Calculated properties

crystal; space group; theory; result
Mg2HfAsO6; R3; r2SCAN; "unit cell volume (hexagonal axes) 325.2 Å³; number of atoms in the cell 30"
Ta5Te4S4; F-43m; PBE; "unit cell volume (52 atoms) 1357 Å³; volume per atom 26.09 Å³"